Computed values

Calculations on Ni2Cu2Al (I4/mmm) with EAM (force field) yield a lowest optical phonon frequency at Γ (imaginary shown as negative) of 132.6 cm⁻¹.
Calculations on IrPt4 (I4/m) (+2% uniaxial strain along [110]) with r2SCAN meta-GGA yield a lowest optical phonon frequency at Γ (imaginary shown as negative) of 88.41 cm⁻¹.
Calculations on β-copper aluminum oxide with SevenNet-0 (machine-learned potential) yield a lowest optical phonon frequency at Γ (imaginary shown as negative) of -25.65 cm⁻¹.
Calculations on PbCdBr₂I₂ (#12) with HSE06+D3 yield a lowest optical phonon frequency at Γ (imaginary shown as negative) of 33.51 cm⁻¹.
With DFT (PBEsol), we obtain for BaSrPt₂Ge₆ (#38) (-1.5% uniaxial strain along [001], other dimensions held) a lowest optical phonon frequency at Γ (imaginary shown as negative) of 82.95 cm⁻¹.
Calculations on Hf₂N₂Se (#194) with DFT (PBEsol) yield a lowest optical phonon frequency at Γ (imaginary shown as negative) of 53.66 cm⁻¹, an average high-frequency dielectric constant of 9.710, an average lattice thermal conductivity at room temperature of 17.91 W/(m K), a phonon thermal conductivity κph in the plane normal to c at room temperature of 22.04 W/(m K), a c-axis κ_lat at room temperature of 9.642 W/(m K) and an isotopically pure lattice thermal conductivity κ_pure at room temperature, averaged over x, y and z of 19.56 W/(m K).
Calculations on CuGa₂AsS₂ (#119) (+1% uniaxial strain along [100]) with HSE06 hybrid DFT yield a lowest optical phonon frequency at Γ (imaginary shown as negative) of 74.18 cm⁻¹.
Calculations on ZrSnSe₄ (#10) with rev-vdW-DF2 yield a lowest optical phonon frequency at Γ (imaginary shown as negative) of 25.28 cm⁻¹.
Calculations on HgTe (F-43m) (-1% uniaxial strain along [111]) with PET-OMAD-S+D3(BJ) (machine-learned potential) yield a lowest optical phonon frequency at Γ (imaginary shown as negative) of 120.5 cm⁻¹.
Calculations on Ba₂Nb₂O₇ (#12) with HSE06 hybrid DFT yield a lowest optical phonon frequency at Γ (imaginary shown as negative) of 59.80 cm⁻¹.
Calculations on Ba₄Pd₄Te₃Se (#44) (+3% biaxial strain in the (010) plane) with r2SCAN meta-GGA yield a lowest optical phonon frequency at Γ (imaginary shown as negative) of 16.24 cm⁻¹.
With PET-OMAD-S (machine-learned potential), we obtain for AuAg4In (P3m1) a lowest optical phonon frequency at Γ (imaginary shown as negative) of 33.42 cm⁻¹.
With PET-OMAD-S (machine-learned potential), we obtain for LaV₂Si₂C (#123) a lowest optical phonon frequency at Γ (imaginary shown as negative) of 146.3 cm⁻¹.
Experiment gives HfO2 (phase not stated) an electronic permittivity of 4 (from refractive index squared) and a refractive index of 2.122 (at 589 nm). Calculations on HfO2 (Pbca) with DFT (PBEsol) yield a lowest optical phonon frequency at Γ (imaginary shown as negative) of 77.14 cm⁻¹, an average high-frequency dielectric constant of 4.529 and a static refractive index n(0) averaged over directions of 2.128.
Calculations on Hf₂Nb₂VN₅ (#156) with DFT (PBEsol) yield a lowest optical phonon frequency at Γ (imaginary shown as negative) of 78.54 cm⁻¹, an ab-plane electron-phonon resistivity at room temperature of 21.37 μΩ-cm, a c-axis electron-phonon resistivity at room temperature of 215.2 μΩ-cm, an e-ph coupling constant of 0.317 and an electron mean free path (EMFP) at room temperature of 7.162 nm.
With SG4, we obtain for KTlI₂ (#160) (+4.5% uniaxial strain along [11-20]) a lowest optical phonon frequency at Γ (imaginary shown as negative) of 37.70 cm⁻¹, an average high-frequency dielectric constant of 4.029 and a static refractive index n(0) averaged over directions of 2.007.
Calculations on Zr₄C₃N (#123) with PET-MAD-S 1.6 (machine-learned potential) yield a lowest optical phonon frequency at Γ (imaginary shown as negative) of 135.8 cm⁻¹.
Calculations on MgLaPt₂P₂ (#164) (on the lattice of MgLaNi2P2) with r2SCAN meta-GGA yield a lowest optical phonon frequency at Γ (imaginary shown as negative) of 51.24 cm⁻¹.
With r2SCAN meta-GGA, we obtain for Cs₃SeO₄H (#215) (on the lattice of Cs3SO4H) a lowest optical phonon frequency at Γ (imaginary shown as negative) of -35.41 cm⁻¹.
Calculations on Cd6S2SeTe3 (P3m1) with PET-OMat-S (machine-learned potential) yield a lowest optical phonon frequency at Γ (imaginary shown as negative) of 17.82 cm⁻¹, an average lattice thermal conductivity at room temperature of 2.845 W/(m K), a phonon thermal conductivity κph in the plane normal to c at room temperature of 2.810 W/(m K), a c-axis κ_lat at room temperature of 2.916 W/(m K) and an isotopically pure lattice thermal conductivity κ_pure at room temperature, averaged over x, y and z of 2.880 W/(m K).
Calculations on Pd₇Cd (#225) (+2.4% uniaxial strain along [110]) with MACE-MPA-0 (machine-learned potential) yield a lowest optical phonon frequency at Γ (imaginary shown as negative) of 76.32 cm⁻¹.
With r2SCAN+D3(BJ), we obtain for CuSiSO₂ (#26) (at 1 GPa) a lowest optical phonon frequency at Γ (imaginary shown as negative) of 64.71 cm⁻¹.
With HSE03, we obtain for Zr₃ZnC (#221) a lowest optical phonon frequency at Γ (imaginary shown as negative) of 123.4 cm⁻¹.
With DFT-LDA, we obtain for Ag5Sn (R32) a lowest optical phonon frequency at Γ (imaginary shown as negative) of 73.05 cm⁻¹.